Simulation summary

Sn2Se3S (space group P-1), hole-type charge carriers; r2SCAN+SOC (remark: The undoped crystal's own electrons and holes change the coefficient by 10 μV/K or more up to 10¹⁸ per cm³ at 600 K and up to 10¹⁹ at 900 K, and the second set's often at heavier doping and lower temperature too. Those values, of which some even have their sign reversed, hang on the gap, and on giving electrons and holes the same relaxation time. r2SCAN usually makes a gap too narrow. HSE06 gives these bands a gap of 1.06 eV); thermopower S with 1e+18 carriers/cm³ at 300 K: 679 μV/K; thermopower S with 1e+19 carriers/cm³ at 300 K: 482 μV/K; thermopower S with 1e+20 carriers/cm³ at 300 K: 296 μV/K; thermopower S with 1e+21 carriers/cm³ at 300 K: 127 μV/K
half-Heusler NiTbSb, hole-type charge carriers; HSE06; thermopower S with 1e+18 carriers/cm³ at 300 K: 446 μV/K; thermopower S with 1e+19 carriers/cm³ at 300 K: 253 μV/K; thermopower S with 1e+20 carriers/cm³ at 300 K: 92 μV/K; thermopower S with 1e+21 carriers/cm³ at 300 K: 24 μV/K
BaMg2As2O8 (space group R-3), hole-type charge carriers; r2SCAN+SOC; thermopower S with 1e+18 carriers/cm³ at 300 K: 679 μV/K; thermopower S with 1e+19 carriers/cm³ at 300 K: 481 μV/K; thermopower S with 1e+20 carriers/cm³ at 300 K: 293 μV/K; thermopower S with 1e+21 carriers/cm³ at 300 K: 139 μV/K
matlockite-type barium fluoride chloride, hole-type charge carriers; HSE06+SOC; thermopower S with 1e+18 carriers/cm³ at 300 K: 668 μV/K; thermopower S with 1e+19 carriers/cm³ at 300 K: 470 μV/K; thermopower S with 1e+20 carriers/cm³ at 300 K: 278 μV/K; thermopower S with 1e+21 carriers/cm³ at 300 K: 116 μV/K
Ca4SrSe5 (space group C2/m), electrons as charge carriers; r2SCAN+SOC; thermopower S with 1e+18 carriers/cm³ at 300 K: -495 μV/K; thermopower S with 1e+19 carriers/cm³ at 300 K: -299 μV/K; thermopower S with 1e+20 carriers/cm³ at 300 K: -124 μV/K; thermopower S with 1e+21 carriers/cm³ at 300 K: -32 μV/K
HgCuAgGeS4 (space group I-4), hole-type charge carriers; r2SCAN+SOC (remark: The undoped crystal's own electrons and holes change the coefficient by 10 μV/K or more up to 10¹⁸ per cm³ at 300 K, up to 10¹⁹ at 600 K and up to 10²⁰ at 900 K, and the second set's often at heavier doping and lower temperature too. Those values, of which some even have their sign reversed, hang on the gap, and on giving electrons and holes the same relaxation time. r2SCAN usually makes a gap too narrow. HSE06 gives these bands a gap of 1.03 eV); thermopower S with 1e+18 carriers/cm³ at 300 K: 552 μV/K; thermopower S with 1e+19 carriers/cm³ at 300 K: 375 μV/K; thermopower S with 1e+20 carriers/cm³ at 300 K: 206 μV/K; thermopower S with 1e+21 carriers/cm³ at 300 K: 81 μV/K
Ca5As4 (space group Cmce), electrons as charge carriers; HSE06+SOC; thermopower S with 1e+18 carriers/cm³ at 300 K: -698 μV/K; thermopower S with 1e+19 carriers/cm³ at 300 K: -500 μV/K; thermopower S with 1e+20 carriers/cm³ at 300 K: -305 μV/K; thermopower S with 1e+21 carriers/cm³ at 300 K: -115 μV/K
BaAu2GeTe4 (space group I222), holes; r2SCAN+SOC (remark: The undoped crystal's own electrons and holes change the coefficient by 10 μV/K or more up to 10¹⁹ per cm³ at 300 K, up to 10²⁰ at 600 K and up to 10²⁰ at 900 K, and the second set's often at heavier doping and lower temperature too. Those values hang on the overlap, and on giving electrons and holes the same relaxation time. r2SCAN can close a real gap. HSE06 gives these bands a gap of 0.11 eV); thermopower S with 1e+18 carriers/cm³ at 300 K: 7 μV/K; thermopower S with 1e+19 carriers/cm³ at 300 K: 26 μV/K; thermopower S with 1e+20 carriers/cm³ at 300 K: 72 μV/K; thermopower S with 1e+21 carriers/cm³ at 300 K: 15 μV/K